DFT results

| crystal | symmetry | functional | result |
|---|---|---|---|
| CeTe2Se | Cmcm | r2SCAN+rVV10 | cell volume (16 atoms) 468.2 Å³ |
| Pr5Si4 | P41212 | DFT (r2SCAN) | cell volume 975.2 Å³; number of atoms in the cell 36 |
| LiBH4 | F-43m | DFT-PBE | unit cell volume (Z = 4) 189.6 Å³ |
| K2Ag8Te3Se3 | Pmm2 | DFT-PBEsol | volume of the conventional unit cell (16 atoms) 391.0 Å³ |
| CaCl2 | P-3m1 | PBE+D3(BJ) | unit-cell volume (Z = 1) 82.58 Å³ |
| Al4Ge | I4/m | DFT-PBEsol | cell volume V (Z = 2) 165.5 Å³ |
| Hf2NSe | Pmm2 | MACE-MPA-0 (machine-learned potential) | volume of the unit cell 63.39 Å³; number of atoms in the cell 4 |
| Pb3SSeTe | P3m1 | DFT-PBEsol | volume of the unit cell (Z = 1) 174.1 Å³; volume per atom 29.02 Å³ |
| TiPt2S3Se3 | Cm | HSE06+D3(BJ) | cell volume (18 atoms) 344.2 Å³ |
| LiTiTe2 | P-3m1 | DFT-PBEsol | unit cell volume (Z = 1) 89.07 Å³; volume per atom 22.27 Å³ |
| Zr4CoGa | P4/mcc | DFT (r2SCAN) | conventional cell volume (Z = 2) 233.6 Å³; volume per atom 19.47 Å³ |
| SrTcO4F | C2/m | DFT (r2SCAN) | cell volume V (Z = 4) 534.2 Å³ |
| YBa2Au3O6 | P4/mmm | DFT (r2SCAN) | volume of the conventional unit cell 211.3 Å³; number of formula units Z 1 |
| cyclododecasulfur (S) | - | rev-vdW-DF2 | conventional cell volume 606.1 Å³; number of atoms in the cell 24 |
| Cs2AgYBr6 | Fm-3m | r2SCAN+rVV10 | unit-cell volume (40 atoms) 1388 Å³; volume per atom 34.71 Å³ |
| In8P3As5 | Amm2 | DFT (LDA) | unit cell volume 850.7 Å³; number of formula units Z 2 |